First-principles data

Within r2SCAN, monoclinic Ca3Au8Si3 (space group C2/m, monoclinic) is found to have a unscreened plasma energy of free electrons of 4.26 eV, a least unscreened plasma energy over polarisations of 3.44 eV, a lowest plasmon of 12.16 eV, a plasmonic quality −ε1/ε2 at 633 nm of 0.41, a sunlight absorbed by an opaque piece of 36 % and a daylight through a 10 nm film of 29 %. C14 Laves phase TmRu2 was studied in r2SCAN, where its unscreened plasma energy of free electrons equals 4.01 eV, its least unscreened plasma energy over polarisations equals 3.75 eV, its plasmonic quality −ε1/ε2 at 633 nm equals 0.20, its sunlight absorbed by an opaque piece equals 35 %, its daylight through a 10 nm film equals 14 % and its mean interband ε2 from 800 to 2500 nm equals 53. tetragonal CaCu2Al2 (space group I4/mmm, tetragonal) was studied in r2SCAN, where its unscreened plasma energy of free electrons equals 6.64 eV, its least unscreened plasma energy over polarisations equals 5.78 eV, its lowest plasmon equals 12.89 eV, its plasmonic quality −ε1/ε2 at 633 nm equals 0.71, its sunlight absorbed by an opaque piece equals 27 % and its daylight through a 10 nm film equals 32 %. Within r2SCAN, CaY2AgAu2Al3 (space group Amm2) is found to have a unscreened plasma energy of free electrons of 4.10 eV, a least unscreened plasma energy over polarisations of 3.70 eV, a lowest plasmon of 13.11 eV, a plasmonic quality −ε1/ε2 at 633 nm of 0.21, a sunlight absorbed by an opaque piece of 40 % and a daylight through a 10 nm film of 27 %. Within r2SCAN, orthorhombic Y2Al2SnSi (space group Amm2, orthorhombic) is found to have a unscreened plasma energy of free electrons of 3.98 eV, a least unscreened plasma energy over polarisations of 3.11 eV, a lowest plasmon of 14.77 eV, a sunlight absorbed by an opaque piece of 44 %, a daylight through a 10 nm film of 19 % and a width of hyperbolic range of 0.00 eV. Within r2SCAN+rVV10, tetragonal BaAu2Bi2 (space group I4/mmm, tetragonal) is found to have a unscreened plasma energy of free electrons of 5.52 eV, a least unscreened plasma energy over polarisations of 1.98 eV, a lowest plasmon of 11.12 eV, a plasmonic quality −ε1/ε2 at 633 nm of 0.00, a sunlight absorbed by an opaque piece of 42 % and a daylight through a 10 nm film of 36 %. monoclinic Sr4Sn5Si2 (space group P2/m, monoclinic) was studied in r2SCAN, where its unscreened plasma energy of free electrons equals 3.06 eV, its least unscreened plasma energy over polarisations equals 2.71 eV, its lowest plasmon equals 12.02 eV, its plasmonic quality −ε1/ε2 at 633 nm equals 0.12, its sunlight absorbed by an opaque piece equals 47 % and its daylight through a 10 nm film equals 30 %. Within r2SCAN, tetragonal Zr2VZn (space group P4/mmm, tetragonal) is found to have a unscreened plasma energy of free electrons of 2.27 eV, a least unscreened plasma energy over polarisations of 2.05 eV, a lowest plasmon of 15.96 eV, a sunlight absorbed by an opaque piece of 47 %, a daylight through a 10 nm film of 24 % and a width of hyperbolic range of 0.00 eV. Within r2SCAN, orthorhombic Sr3La3Au4 (space group Amm2, orthorhombic) is found to have a unscreened plasma energy of free electrons of 1.96 eV, a least unscreened plasma energy over polarisations of 1.67 eV, a lowest plasmon of 3.59 eV, a width of clear window above plasmon of 0.00 eV, a plasmonic quality −ε1/ε2 at 633 nm of 0.72 and a sunlight absorbed by an opaque piece of 37 %. tetragonal Y2NiRhB2N2 (space group P-4m2, tetragonal) was studied in r2SCAN, where its unscreened plasma energy of free electrons equals 4.38 eV, its least unscreened plasma energy over polarisations equals 4.13 eV, its lowest plasmon equals 10.47 eV, its sunlight absorbed by an opaque piece equals 51 %, its daylight through a 10 nm film equals 50 % and its width of hyperbolic range equals 0.00 eV. monoclinic CuAu6Zn2 (space group C2/m, monoclinic) was studied in r2SCAN, where its unscreened plasma energy of free electrons equals 7.69 eV, its least unscreened plasma energy over polarisations equals 7.02 eV, its plasmonic quality −ε1/ε2 at 633 nm equals 3.1, its sunlight absorbed by an opaque piece equals 20 %, its daylight through a 10 nm film equals 48 % and its width of hyperbolic range equals 0.00 eV. Within r2SCAN, trigonal CaAg3Zn8 (space group P3m1, trigonal) is found to have a unscreened plasma energy of free electrons of 4.34 eV, a least unscreened plasma energy over polarisations of 4.10 eV, a lowest plasmon of 11.22 eV, a plasmonic quality −ε1/ε2 at 633 nm of 0.58, a sunlight absorbed by an opaque piece of 28 % and a daylight through a 10 nm film of 18 %. Within r2SCAN, PtCu2Zn5 (space group I4/mmm) is found to have a unscreened plasma energy of free electrons of 7.76 eV, a least unscreened plasma energy over polarisations of 7.15 eV, a lowest plasmon of 14.13 eV, a plasmonic quality −ε1/ε2 at 633 nm of 1.2, a sunlight absorbed by an opaque piece of 23 % and a daylight through a 10 nm film of 35 %. Mg5Pd2 (space group P63/mmc) was studied in r2SCAN, where its unscreened plasma energy of free electrons equals 4.96 eV, its least unscreened plasma energy over polarisations equals 4.40 eV, its plasmonic quality −ε1/ε2 at 633 nm equals 1.2, its sunlight absorbed by an opaque piece equals 22 %, its daylight through a 10 nm film equals 31 % and its mean interband ε2 from 800 to 2500 nm equals 42. Within r2SCAN, monoclinic Y4TeSe2S (space group P2/m, monoclinic) is found to have a unscreened plasma energy of free electrons of 3.25 eV, a least unscreened plasma energy over polarisations of 2.07 eV, a lowest plasmon of 16.77 eV, a plasmonic quality −ε1/ε2 at 633 nm of 0.72, a sunlight absorbed by an opaque piece of 44 % and a daylight through a 10 nm film of 55 %. Within r2SCAN, orthorhombic Y3RhPt2ZnSn2 (space group Amm2, orthorhombic) is found to have a unscreened plasma energy of free electrons of 3.65 eV, a least unscreened plasma energy over polarisations of 2.80 eV, a lowest plasmon of 14.72 eV, a sunlight absorbed by an opaque piece of 48 %, a daylight through a 10 nm film of 26 % and a width of hyperbolic range of 0.00 eV.